Sn3TeSe5 (R3, rhombohedral), biaxial ε∥ = -0.75%, (0001) plane; r²SCAN+rVV10; lowest zone-center optical phonon frequency (negative if imaginary): 58.32 cm⁻¹
W17O47 (P2/m, monoclinic); r²SCAN+U; tungsten 5d density of states at the Fermi energy per eV per tungsten atom: 0.18; oxygen 2p density of states at the Fermi energy per eV per oxygen atom: 0.018
TmFe4Si2 (Pnnm, orthorhombic); r2SCAN meta-GGA (remark: 4f moments left out); d ln μ/d ln V of the magnetic moment μ: 0.90; bulk modulus (K): 138 GPa
HfSn (P213, cubic); r2SCAN meta-GGA; bare Drude plasma energy: 3.31 eV; lowest-energy plasmon: 16.04 eV; solar absorptance αs (opaque): 46 %; fraction of daylight transmitted by a 10-nm-thick film: 31 %; average interband ε₂ between 800 and 2500 nm: 40
YbPa3O8 (Pm-3m, cubic); HSE06 hybrid DFT; max. abs. magnetic moment per Yb atom (within atomic spheres): 0.69 μB; max. abs. magnetic moment per Pa atom (within atomic spheres): 0.56 μB
C32H16Cl2N8Sn (P-1, triclinic); r²SCAN+rVV10 shifted to the HSE06 gap; energy at which direct absorption first reaches 10 per micrometre: 1.38 eV
Ag2AsOF5 (Imm2); AM05; computed E_gap: 1.2 eV
Sr3GaAlSn2 (101) (Imm2, orthorhombic), top layer Sr, then Sn, Sr, Sn, Sr and Ga and, on the other side, top layer Al, then Ga; r2SCAN meta-GGA; average surface energy of the two slab faces: 0.83 J m-2; mean tensile surface stress averaged over in-plane directions: 0.7 N/m
K3GaS3 (P21/c, monoclinic); r²SCAN+rVV10; formation enthalpy: -1.3 eV/atom
Cs2InH5 (P4/mmm, tetragonal), uniaxial strain ∥ [110]: +2%, transverse dimensions constant; TASK; effective mass of electrons: 0.48 m₀
tetragonal AGS, Mg_{Ga}; r²SCAN with HSE06 band edges; trap level Et − Ev (0/-1): 0.11 eV; trap depth Ec − Et (0/-1): 2.14 eV
ZrW2C (P63/mmc, hexagonal); DFT (PBEsol); mean density of states in a window of roughly ±0.2 eV centred on EF: 0.734 states/eV per atom
Pt4SnSb3 (Pmm2); r2SCAN meta-GGA; Sb 5s PDOS per atom integrated over occupied states: 1.7; mean energy of the filled antimony 5s states measured from the Fermi level: -9.88 eV; Sb 5p PDOS per atom integrated over occupied states: 3.2; mean energy of the filled antimony 5p states measured from the Fermi level: -4.28 eV
α-quartz SiO2 (P3221), As on Si's site next to interstitial F; HSE06 hybrid DFT (remark: shallow levels aren't counted); upper limit of the stable charge-state range: 1 e
P-3m1 CaMg2As2(0001) on I4/mmm Bi2O2Se(103); r²SCAN+rVV10; W_sep: 1.08 J m-2; minimum distance across the interface d_min: 1.96 Å
Ta2FeCo (Amm2); r2SCAN meta-GGA; average local spin moment of iron inside atom-centered spheres: 0.55 μB; average local spin moment of cobalt inside atom-centered spheres: 0.65 μB
Ca2Zn2SeS3 (C2, monoclinic); HSE06 hybrid DFT (remark: doubtful: it includes the strain energy of another functional's geometry); formation enthalpy: -1.4 eV/atom
PbZn3Se2Te2 (Pmm2, orthorhombic); optB88-vdW; formation enthalpy: -0.4 eV/atom
Ba2YNbO6 (barium yttrium niobate) (I4/m, tetragonal); r²SCAN + SOC; spin splitting of the valence band: 0.00 meV; linear-in-k valence-band spin-splitting parameter: 0.00 eV Å; conduction-electron spin splitting: 0.00 meV; conduction-band spin-splitting coefficient α: 0.00 eV Å
TiIr1.5Zn1.5 (Pm-3m, cubic), random substitutional alloy; r2SCAN meta-GGA; average Ti–Ir nearest-neighbor distance: 2.69 Å; average Ti–Zn nearest-neighbor distance: 2.78 Å; average Ir–Ir nearest-neighbor distance: 2.77 Å; average Ir–Zn nearest-neighbor distance: 2.70 Å; average Zn–Zn nearest-neighbor distance: 2.73 Å
MgGaAlF6 (P312, trigonal); r2SCAN meta-GGA; modulus of the gallium nuclear quadrupole coupling e²Qq/h: 5.17 MHz; highest NQR transition frequency for Ga: 2.58 MHz; main component Vzz of the EFG tensor at Al: 0.24 ×10²¹ V/m²; quadrupole asymmetry parameter for aluminum: 0.00; modulus of the aluminum nuclear quadrupole coupling e²Qq/h: 0.851 MHz; highest NQR transition frequency for Al: 0.255 MHz
SrCa (P4/nmm, tetragonal); r2SCAN meta-GGA; main component Vzz of the EFG tensor at Sr: -0.85 ×10²¹ V/m²; quadrupole asymmetry parameter for strontium: 0.00; modulus of the strontium nuclear quadrupole coupling e²Qq/h: 6.25 MHz; highest NQR transition frequency for Sr: 1.04 MHz; main component Vzz of the EFG tensor at Ca: 0.21 ×10²¹ V/m²; quadrupole asymmetry parameter for calcium: 0.00
Na3Ag3CuCl8 (C2/m); r2SCAN meta-GGA; convex hull distance ΔE_hull: 22 meV atom⁻¹; cohesive energy of the solid: 2.97 eV/atom; D_calc: 3.61 g/cm3
MoAl5 (P6322, hexagonal); r2SCAN meta-GGA; centroid of the Mo-projected phonon DOS: 191 cm⁻¹; centroid of the Al-projected phonon DOS: 276 cm⁻¹